Calculated properties

Compound & Symmetry & Case & Functional & Remark & Result \\
\hline
lithium titanium oxide Li$_{4}$TiO$_{4}$ & No. 63 & holes & r²SCAN + SOC & - & S at carrier concentration 1e+18 cm⁻³ and T = 600 K 870 μV K⁻¹; S at carrier concentration 1e+19 cm⁻³ and T = 600 K 672 μV K⁻¹; S at carrier concentration 1e+20 cm⁻³ and T = 600 K 474 μV K⁻¹; S at carrier concentration 1e+21 cm⁻³ and T = 600 K 277 μV K⁻¹ \\
intermetallic MnPd$_{2}$ & No. 62 & - & r²SCAN, Reuss's bound at 300 K & - & bulk modulus in the Reuss approximation at T = 300 K from the r2SCAN meta-GGA 144.4 GPa \\
NaNbO2 & P63/mmc & holes & HSE06 + SOC & - & S at carrier concentration 1e+18 cm⁻³ and T = 600 K 545 μV K⁻¹; S at carrier concentration 1e+19 cm⁻³ and T = 600 K 348 μV K⁻¹; S at carrier concentration 1e+20 cm⁻³ and T = 600 K 165 μV K⁻¹; S at carrier concentration 1e+21 cm⁻³ and T = 600 K 54 μV K⁻¹ \\
Ga$_{3}$Al$_{3}$P$_{4}$As$_{2}$ & No. 8 & neutral vacancy on the Ga sublattice (site 3 of 3), 36-atom supercell, referenced to the pure elements & r²SCAN+D3(BJ)-ATM & doubtful: it includes the strain energy of another functional's geometry & formation energy E$_{f}$ 4.45 eV \\
R-3m KHoS2(10-14) on Pca21 ZrO2(110) & - & - & r²SCAN+rVV10 with HSE06 band edges & 4f levels left out & valence-band edge of KHoS$_{2}$ above that of ZrO$_{2}$ 1.60 eV; conduction-band edge of KHoS$_{2}$ above that of ZrO$_{2}$ -0.72 eV \\
BaZnAsF & No. 129 & - & r2SCAN meta-GGA & - & EFG V$_{zz}$ (Ba) 0.51 ×10²¹ V/m²; Ba-site field-gradient asymmetry parameter 0.00; magnitude of the Ba quadrupole coupling constant 2.93 MHz; max. NQR freq. (Ba) 1.46 MHz; EFG V$_{zz}$ (Zn) -0.42 ×10²¹ V/m²; Zn-site field-gradient asymmetry parameter 0.00 \\
intermetallic MnRhZn$_{6}$ & No. 187 & - & r2SCAN meta-GGA & - & ε$_{2}$^inter(3 eV) 20; ε$_{2}$^inter(5 eV) 9.6 \\
LaGd5Al6O18 & P21/m & interstitial H & r2SCAN meta-GGA & - & relaxation volume Ω$_{rel}$ of an interstitial hydrogen atom 5.4 Å³; net cell magnetic moment change ΔM for one added H atom 0.08 μB \\
intermetallic Zr$_{6}$MnBi$_{2}$ & No. 189 & - & r2SCAN meta-GGA & - & EFG V$_{zz}$ (Mn) 2.55 ×10²¹ V/m²; Mn-site field-gradient asymmetry parameter 0.07; magnitude of the Mn quadrupole coupling constant 20.4 MHz; max. NQR freq. (Mn) 6.11 MHz; EFG V$_{zz}$ (Bi) 6.06 ×10²¹ V/m²; Bi-site field-gradient asymmetry parameter 0.01 \\
moëloite (Pb$_{6}$Sb$_{6}$S$_{17}$) & - & - & r²SCAN shifted to the HSE06 gap & - & real part of the refractive index for E ∥ a at 589 nm 3.48; n$_{b}$(589 nm) 4.01; refractive index at 589 nm for light polarized along c 4.04 \\
intermetallic CaAl$_{3}$(11$\bar{2}$6) & No. 166 & - & r2SCAN meta-GGA & - & surface formation energy 0.88 J/m² \\
molybdenum nitride MoN$_{2}$ & No. 187 & conduction electrons & HSE06 + SOC & - & peak thermoelectric power factor per relaxation time at 300 K 8.2 ×10¹⁰ W/(m K² s); peak thermoelectric power factor per relaxation time at 600 K 38 ×10¹⁰ W/(m K² s); peak thermoelectric power factor per relaxation time at 900 K 81 ×10¹⁰ W/(m K² s) \\